{"formula": "Ni₄SnSi₃", "sg": "Pmm2", "xc": "WC", "volume of the unit cell (8 atoms) [Å³]": 101.8, "volume per atom [Å³]": 12.72}
{"formula": "Bi₂Sb₃P₃", "sg": "C2/c", "xc": "r²SCAN+rVV10", "cell volume [Å³]": 3639, "number of formula units Z": 16}
{"formula": "CaGe", "sg": "Cmcm", "xc": "r2SCAN", "volume of the conventional unit cell (8 atoms) [Å³]": 197.1, "volume per atom [Å³]": 24.63}
{"formula": "VMo", "sg": "Cmmm", "xc": "r²SCAN+D3(BJ)-ATM", "unit cell volume [Å³]": 57.12, "number of atoms in the cell": 4}
{"formula": "LuAgTe2", "sg": "P-421m", "xc": "r²SCAN+rVV10", "conventional cell volume (Z = 2) [Å³]": 224.4}
{"formula": "Be2Zn3S3Te2", "sg": "R3m", "xc": "PET-OMat-S+D3(BJ) (machine-learned potential)", "unit cell volume (hexagonal axes, 30 atoms) [Å³]": 613.4}
{"formula": "KGaGeSe₄", "sg": "I4̄", "xc": "PBEsol+D3(BJ)", "volume of the unit cell [Å³]": 387.5, "number of formula units Z": 2}
{"formula": "BaScMg₄", "sg": "F4̄3m", "xc": "r2SCAN", "conventional cell volume [Å³]": 672.2, "number of formula units Z": 4, "volume per atom [Å³]": 28.01}
{"formula": "PbSb2O6-type SrSb2O6", "sg": "P-31m", "xc": "revTPSS", "unit cell volume (9 atoms) [Å³]": 133.4, "volume per atom [Å³]": 14.82}
{"formula": "Co₂AlC", "sg": "P4/mmm", "xc": "r2SCAN", "conventional cell volume [Å³]": 81.44, "number of formula units Z": 2}
{"formula": "In₇PAs₆", "sg": "R3", "xc": "r2SCAN", "unit cell volume (hexagonal axes, 42 atoms) [Å³]": 1179, "volume per atom [Å³]": 28.07}
{"formula": "yttrium monoantimonide", "sg": "R3̄m", "xc": "r²SCAN+rVV10", "volume of the unit cell (hexagonal axes) [Å³]": 542.9, "number of formula units Z": 9}
{"formula": "Sr₄Al₆PoO₁₂", "sg": "I4̄3m", "xc": "r2SCAN", "unit cell volume (Z = 2) [Å³]": 835.4}
{"formula": "AlB2-type chromium diboride", "xc": "PBEsol", "unit-cell volume [Å³]": 22.29, "number of atoms in the cell": 3}
{"formula": "Ba6SrBi3F8", "sg": "P4mm", "xc": "r²SCAN+rVV10", "volume of the conventional unit cell (Z = 1) [Å³]": 462.4, "volume per atom [Å³]": 25.69}
{"formula": "orthorhombic InS", "sg": "Pnnm", "xc": "PBEsol", "unit-cell volume [Å³]": 184.9, "number of atoms in the cell": 8, "volume per atom [Å³]": 23.11}
{"formula": "Ba₂Au₃Si", "sg": "Pmm2", "xc": "BLYP", "unit cell volume [Å³]": 179.3, "number of atoms in the cell": 6}
{"formula": "CaAgCuSi₂", "sg": "I4̄m2", "xc": "AM05", "conventional cell volume (10 atoms) [Å³]": 172.6}
{"formula": "YZrFe₂CGe₂", "sg": "Cm", "xc": "PET-OMat-S (machine-learned potential)", "cell volume V (Z = 2) [Å³]": 213.3, "volume per atom [Å³]": 15.24}
{"formula": "HfMoTi2O8", "sg": "Pmmm", "xc": "PET-OMat-S (machine-learned potential)", "unit cell volume [Å³]": 138.8, "number of formula units Z": 1, "volume per atom [Å³]": 11.57}
{"formula": "ZrAl₅C₆", "sg": "C2/m", "xc": "PW91", "cell volume [Å³]": 253.7, "number of formula units Z": 2}
{"formula": "vacancy-ordered double perovskite cesium hexabromozirconate", "xc": "PET-OMat-S+D3(BJ) (machine-learned potential)", "volume of the unit cell (Z = 4) [Å³]": 1292}
{"formula": "YAgOSe", "sg": "R3m", "xc": "PBE", "unit cell volume (hexagonal axes, 12 atoms) [Å³]": 232.9}
{"formula": "V₅W₄Cr", "sg": "P4/mmm", "xc": "r2SCAN", "cell volume V (Z = 1) [Å³]": 141.1}
{"formula": "Sn₂Ge₅Si₅", "sg": "P1", "xc": "r2SCAN", "unit-cell volume (12 atoms) [Å³]": 280.9}
{"formula": "YPd₄AuAl₂", "sg": "I4/mmm", "xc": "r2SCAN", "unit cell volume [Å³]": 257.0, "number of formula units Z": 2, "volume per atom [Å³]": 16.06}
{"formula": "CuCdO₂", "sg": "C2", "xc": "r2SCAN", "unit cell volume [Å³]": 190.2, "number of atoms in the cell": 16}
{"formula": "TiIr", "sg": "Cmmm", "xc": "optB88-vdW", "cell volume V [Å³]": 120.4, "number of atoms in the cell": 8}
{"formula": "Mg₂HgZnTe₄", "sg": "P3m1", "xc": "r2SCAN", "conventional cell volume [Å³]": 262.9, "number of formula units Z": 1}
{"formula": "LiZrPtAl", "sg": "F4̄3m", "xc": "r2SCAN", "unit-cell volume (Z = 4) [Å³]": 253.8}
{"formula": "HfWCu₄", "sg": "F4̄3m", "xc": "HSE06", "remark": "doubtful", "conventional cell volume (24 atoms) [Å³]": 338.5, "volume per atom [Å³]": 14.10}
{"formula": "Y₂Ni₂Ag", "sg": "P4/mbm", "xc": "r2SCAN", "unit cell volume (10 atoms) [Å³]": 192.2}